formula; symmetry; case; functional; remark; result
a-SiCN (atomic ratio Si:C:N = 78:13:9, mass density 2.483 g cm⁻³); -; -; r2SCAN+rVV10; "a learned potential made the glass; this method failed its lab check; its conductivities tend to be low"; "thermal conductivity (Allen-Feldman, 300 K) 0.771 W/m·K; thermal diffusivity coefficient at 300 K 0.424 mm²/s"
tetragonal AlYO2S; P4mm; at a temperature of 600 K; r²SCAN; -; "upper cut-off frequency enclosing 50% of the integrated spectral thermal conductivity κ(ω) for 100 nm grains 127 1/cm; upper cut-off frequency enclosing 90% of the integrated spectral thermal conductivity κ(ω) for 100 nm grains 444 1/cm"
FePtNi; I4mm; -; HSE; "doubtful: it relaxed to a cell whose proportions differ from the given one's by over 8%; without LO-TO splitting"; highest optical phonon frequency at Γ 266 1/cm
Ba2EuPaO6; P21/c; -; r²SCAN; -; "occupation n_5p per Ba atom 5.9; barycentre of the filled part of the Ba 5p band referenced to the valence band edge E_v -11.40 eV; occupation n_5d per Eu atom 1.3; barycentre of the filled part of the Eu 5d band referenced to the valence band edge E_v -2.76 eV; occupation n_4f per Eu atom 6.2; barycentre of the filled part of the Eu 4f band referenced to the valence band edge E_v -0.91 eV"